DFT results

crystal & symmetry & functional & remark & result \\
\hline
Mg2(OH)4·7H2O & P2 & r²SCAN+rVV10 & - & cell volume 569.2 Å³; number of formula units Z 2 \\
CrMoB4 & P6/mmm & MS-PBEl & doubtful & cell volume (Z = 2) 100.1 Å³ \\
Ge$_{9}$Si$_{2}$C & P3m1 & MACE-MPA-0 (machine-learned potential) & - & cell volume 253.4 Å³; number of formula units Z 1 \\
K3SbO4 & P2/c & DFT-r2SCAN & - & cell volume (Z = 2) 259.2 Å³ \\
Mg$_{4}$SnSiO$_{8}$ & P3m1 & SevenNet-l3i5 (machine-learned potential) & - & cell volume (14 atoms) 163.3 Å³ \\
Ti$_{2}$P & Pnnm & DFT-r2SCAN & - & cell volume 546.1 Å³; number of formula units Z 12; volume per atom 15.17 Å³ \\
InAl$_{2}$P$_{3}$ & P3m1 & DFT-PBEsol & - & cell volume 132.1 Å³; number of formula units Z 1; volume per atom 22.01 Å³ \\
RbLuCdF$_{6}$ & P-3 & DFT-r2SCAN & - & cell volume (18 atoms) 265.3 Å³ \\